{"compound": "Tm₂FeC₄", "space_group": "Ibam, No. 72", "method": "r²SCAN", "maximum atomic-sphere spin moment excluding 4f moments [μB]": 0.48}
{"compound": "Tm₂CrS₄", "space_group": "Pca2₁, No. 29", "method": "r²SCAN", "maximum atomic-sphere spin moment excluding 4f moments [μB]": 3.42, "splitting between spin-up and spin-down bands averaged over the top 1 eV of filled states [eV]": 0.003, "splitting between spin-up and spin-down bands averaged over the bottom 1 eV of empty states [eV]": 0.007, "energy change from the most favourable altermagnetic order to the most favourable competing order [meV per magnetic atom]": 0.8}